Calculated properties

[PBEsol+U] SrTiO3 (P4mm) (remark: doubtful): volume of the conventional unit cell = 59.98 Å³, number of atoms in the cell = 5, volume per atom = 12.00 Å³